Calculated properties

Sc2Co2Cu [P4/mbm] was studied in DFT (r2SCAN), where its magnetic moment equals 1.53 μB per formula unit.

Within hybrid DFT (HSE06), Rh2Ni3 [R-3m] is found to have a magnetic moment of 3.79 μB per formula unit.

Co₄Fe₃Pd [P6̄m2, no. 187] was studied in DFT (PBEsol) (remark: another spin order may be lower), where its magnetic moment equals 14.31 μB per formula unit.

Ba2PdO3 [Immm] was studied in DFT (r2SCAN), where its magnetic moment equals 0.00 μB per formula unit.

Hg₂In₂Te [R3̄m, no. 166] was studied in optB86b-vdW, where its magnetic moment equals 0.00 μB per formula unit.

Within DFT (r2SCAN), CuGa₃P₂Se₂ [P4̄m2, no. 115] is found to have a magnetic moment of 0.00 μB per formula unit.

CrRuGa [P3m1, no. 156] was studied in DFT (PBEsol) (remark: doubtful; another spin order may be lower), where its magnetic moment equals 0.64 μB per formula unit.

Ta₄Ge [P2₁/m, no. 11] was studied in DFT (r2SCAN), where its magnetic moment equals 0.00 μB per formula unit.

Dy4Sn3O12 [P-1] was studied in DFT (r2SCAN) (remark: 4f moments left out), where its magnetic moment equals 0.00 μB per formula unit.

Within DFT (r2SCAN), MnBe₅ [F4̄3m, no. 216] is found to have a magnetic moment of 3.07 μB per formula unit.

Within DFT (PBE), CrAsTe [Pca2₁, no. 29] is found to have a magnetic moment of 3.0 μB per formula unit.

CaSiP₂ [I4̄2d, no. 122] was studied in r²SCANh, where its magnetic moment equals 0.00 μB per formula unit.

NaCrPO₄ [P2₁/m, no. 11] was studied in r²SCAN+U+rVV10, where its magnetic moment equals 0.00 μB per formula unit.

KGd₂CuS₄ [Cmcm, no. 63] was studied in DFT (r2SCAN), where its magnetic moment equals 0.00 μB per formula unit.

CrZrHfN₃ [P3m1, no. 156] was studied in DFT (PBE), where its magnetic moment equals 0.00 μB per formula unit.

Within revPBE, MnPdAgIn [F4̄3m, no. 216] (remark: another spin order may be lower) is found to have a magnetic moment of 4.26 μB per formula unit.

Within r²SCAN+rVV10, GdZn₂CoN₁₆H₃₂Cl₈ [P2/m, no. 10] (remark: the magnetic order is undecided) is found to have a magnetic moment of 4.8 μB per formula unit.

Within DFT (r2SCAN), RbCuRuF₆ [C2/c, no. 15] is found to have a magnetic moment of 0.00 μB per formula unit.

Within DFT (r2SCAN), ZnAl₂O₄ spinel is found to have a magnetic moment of 0.00 μB per formula unit.

KAuSe2 [P4/mbm] was studied in hybrid DFT (HSE06), where its magnetic moment equals 0.00 μB per formula unit.

Within DFT (PBE), Sb₂RuFeO₆ [C2/m, no. 12] (remark: another spin order may be lower) is found to have a magnetic moment of 5.03 μB per formula unit.

Within r²SCAN+rVV10, LiIn₂Se₃I [Cm, no. 8] is found to have a magnetic moment of 0.00 μB per formula unit.

Within DFT (r2SCAN), Ta₅Nb₂Mn [Pbam, no. 55] is found to have a magnetic moment of 0.00 μB per formula unit.

HfFe6Ge6-type GdMn₆Ge₆ was studied in DFT (r2SCAN), where its magnetic moment equals 5.82 μB per formula unit.